Simulation summary

P42/mnm GeO2(110) on P42/nmc ZrO2(100), fit 2
functional: r2SCAN+rVV10 with HSE06 band edges
valence offset (film less substrate): 0.379 eV
conduction offset (film less substrate): -1.56 eV

film of Te(10-10) on InSe(0001) (P6<sub>3</sub>/mmc)
functional: r2SCAN+rVV10 with HSE06 band edges
valence offset (film less substrate): 0.922 eV
conduction offset (film less substrate): 0.212 eV